Simulation summary

Within r²SCAN+rVV10 with HSE06 band edges, a tetragonal TiAl₃(112) contact to rhombohedral CaCO₃(101̄4) (remark: this method failed a lab check: a barrier's change between two metals on one substrate) is found to have an electron barrier of 2.59 eV and a hole barrier of 4.54 eV. a trigonal Ag₂F(011̄1) contact to tetragonal MgF₂(110) was studied in r²SCAN+rVV10 with HSE06 band edges (remark: this method failed a lab check: a barrier's change between two metals on one substrate), where its electron barrier equals 4.41 eV and its hole barrier equals 5.22 eV. P4/nmm TaMoN(001) on F-43m ErNiSb(100) was studied in r²SCAN+rVV10 with HSE06 band edges (remark: this method failed a lab check: a barrier's change between two metals on one substrate; 4f levels left out), where its electron barrier equals 0.201 eV and its hole barrier equals 0.196 eV. monolayer GaS on Pb(111) was studied in r²SCAN+rVV10 with HSE06 band edges (remark: this method failed a lab check: a barrier's change between two contacts, against spectra), where its electron barrier equals 0.492 eV and its hole barrier equals 2.78 eV. Within r²SCAN+rVV10 with HSE06 band edges, a cubic NdMg₂(111) contact to tetragonal ZrO₂(101) (remark: this method failed a lab check: a barrier's change between two metals on one substrate; 4f levels left out) is found to have an electron barrier of 0.50 eV and a hole barrier of 5.19 eV. the CaO(110)/Re(0001) interface was studied in r²SCAN+rVV10 with HSE06 band edges, where its electron barrier equals 1.78 eV. Within r²SCAN+rVV10 with HSE06 band edges, a cubic TiN(100) contact to cubic Si(110), coincidence cell 2 (remark: this method failed a lab check: a barrier's change between two metals on one substrate) is found to have an electron barrier of 0.876 eV and a hole barrier of 0.240 eV. Experimentally, TiN on Si has a Schottky barrier for electrons of 0.55 eV ((100) face, n-type, polycrystalline contact, I-V) and a Schottky barrier for holes of 0.69 eV (p-type, as-deposited reactively sputtered TiN film). P63/mmc Ti(10-11) on P-1 Te3SeO8(001) was studied in r²SCAN+rVV10 with HSE06 band edges (remark: this method failed a lab check: a barrier's change between two metals on one substrate), where its electron barrier equals 0.845 eV and its hole barrier equals 3.07 eV. Within r²SCAN with HSE06 band edges, PtSi on Si(110), with segregated La (remark: this method failed its lab check) is found to have an electron barrier of 0.49 eV and a hole barrier of 0.63 eV. a cubic Ir(100) contact to monoclinic Bi₂Ti₄O₁₁(100) was studied in r²SCAN+rVV10 with HSE06 band edges (remark: this method failed a lab check: a barrier's change between two metals on one substrate), where its electron barrier equals 1.07 eV and its hole barrier equals 2.48 eV. Within r²SCAN+rVV10 with HSE06 band edges, a hexagonal MnSb(101̄0) contact to cubic NaBr(110) (remark: this method failed a lab check: a barrier's change between two metals on one substrate) is found to have an electron barrier of 2.05 eV and a hole barrier of 3.29 eV. Within r²SCAN with HSE06 band edges, Ta5Si3 on Si(001), with segregated Hf (remark: this method failed its lab check) is found to have an electron barrier of 0.44 eV and a hole barrier of 0.68 eV. a cubic V₃Sb(100) contact to rhombohedral Cs₂O(0001) was studied in r²SCAN+rVV10 with HSE06 band edges (remark: this method failed a lab check: a barrier's change between two metals on one substrate), where its electron barrier equals 1.69 eV and its hole barrier equals 0.58 eV. a cubic ZrMo₂(111) contact to trigonal Nd₂O₂S(0001) was studied in r²SCAN+rVV10 with HSE06 band edges (remark: this method failed a lab check: a barrier's change between two metals on one substrate; 4f levels left out), where its electron barrier equals 0.982 eV and its hole barrier equals 2.91 eV. Within r²SCAN+rVV10 with HSE06 band edges, a hexagonal ZrTe(112̄0) contact to hexagonal ZnS(0001)A [4H polytype] (remark: this method failed a lab check: a barrier's change between two metals on one substrate) is found to have an electron barrier of 1.54 eV and a hole barrier of 1.90 eV. a rhombohedral PtCoO₂(011̄2) contact to cubic ZnGa₂O₄(100), coincidence cell 2 was studied in r²SCAN+rVV10 with HSE06 band edges (remark: this method failed a lab check: a barrier's change between two metals on one substrate), where its electron barrier equals 0.286 eV and its hole barrier equals 4.13 eV. an orthorhombic NiSi(001) contact to rhombohedral RhF₃(011̄2) was studied in r²SCAN+rVV10 with HSE06 band edges (remark: this method failed a lab check: a barrier's change between two metals on one substrate), where its electron barrier equals 1.52 eV and its hole barrier equals 1.68 eV. Within r²SCAN with HSE06 band edges, Sc2Pt on GaAs(001) (remark: this method failed its lab check) is found to have an electron barrier of 0.40 eV and a hole barrier of 0.83 eV. Si(100) covered by Sc₅Si₃, with interfacial C was studied in r²SCAN with HSE06 band edges (remark: this method failed its lab check), where its electron barrier equals 0.19 eV and its hole barrier equals 0.93 eV. Within r²SCAN with hybrid band edges, amorphous Pr0.6Al0.4O1.5 on GaN (remark: a learned potential made the glass; this method failed a lab check: barrier for electrons; 4f levels left out) is found to have an electron barrier of 1.96 eV. Fm-3m TaC(100) on R3m InGaZnO4(11-20) was studied in r²SCAN+rVV10 with HSE06 band edges (remark: this method failed a lab check: a barrier's change between two metals on one substrate), where its electron barrier equals -0.0843 eV and its hole barrier equals 3.07 eV. Si(110) covered by Sr₅Si₃, with interfacial Al was studied in r²SCAN with HSE06 band edges (remark: this method failed its lab check), where its electron barrier equals 0.75 eV and its hole barrier equals 0.37 eV. 4H-SiC(0001̄) covered by YAu was studied in r²SCAN with HSE06 band edges (remark: this method failed its lab check), where its electron barrier equals 1.69 eV and its hole barrier equals 1.45 eV. P213 PtAl(100) on P-4m2 Si3Ge(110) [diamond structure (100)] was studied in r²SCAN+rVV10 with HSE06 band edges (remark: this method failed a lab check: a barrier's change between two metals on one substrate), where its electron barrier equals 0.51 eV and its hole barrier equals 0.32 eV.